Computed values

r2SCAN with HSE06 band edges gives magnesium at the thulium position in RbTmP4O12 [P21/c] (remark: further charges may be stable) a non-4f unpaired-electron count for net charge 0 of 1 and a non-4f unpaired-electron count for net charge -1 of 0.00. r2SCAN with HSE06 band edges predicts that erbium at a substitutional site in diamond (carbon) has a non-4f unpaired-electron count for net charge +2 of 1, a non-4f unpaired-electron count for net charge +1 of 0.00, a non-4f unpaired-electron count for net charge 0 of 1 and a non-4f unpaired-electron count for net charge -1 of 0.00. r2SCAN with HSE06 band edges gives Mn on Er's site in ErPO4 [I41/amd] a non-4f unpaired-electron count for net charge +1 of 3, a non-4f unpaired-electron count for net charge 0 of 4, a non-4f unpaired-electron count for net charge -1 of 5, a non-4f unpaired-electron count for net charge -3 of 5 and a non-4f unpaired-electron count for net charge -4 of 4. r2SCAN+rVV10 with HSE06 band edges gives neodymium at the platinum position in rubidium chloroplatinate [Fm-3m] a non-4f unpaired-electron count for net charge +1 of 0.00, a non-4f unpaired-electron count for net charge 0 of 1 and a non-4f unpaired-electron count for net charge -1 of 0.00. r2SCAN with HSE06 band edges predicts that Nd on Ca's site in beta-Ca2SiO4 [P21/c] (site 4e at 0.02 0.0 0.3) has a non-4f unpaired-electron count for net charge +1 of 0.00, a non-4f unpaired-electron count for net charge 0 of 1 and a non-4f unpaired-electron count for net charge -1 of 0.00. r2SCAN with HSE06 band edges predicts that Er on Cu's site in Cu3PSe2S2 [Pmn21] (site 2a at 0 0.17 0) (remark: further charges may be stable) has a non-4f unpaired-electron count for net charge +2 of 0.00, a non-4f unpaired-electron count for net charge +1 of 1 and a non-4f unpaired-electron count for net charge 0 of 0.00. r2SCAN with HSE06 band edges gives Pr on Hg's site in SrHg2O2Cl2 [P21/c] (site 4e at 0.4 0.67 0.37) (remark: further charges may be stable) a non-4f unpaired-electron count for net charge +1 of 0.00 and a non-4f unpaired-electron count for net charge 0 of 1. r2SCAN with HSE06 band edges predicts that praseodymium at the copper position in CuMgVO4 [Cmcm] (remark: further charges may be stable) has a non-4f unpaired-electron count for net charge +2 of 0.00, a non-4f unpaired-electron count for net charge +1 of 1 and a non-4f unpaired-electron count for net charge 0 of 2.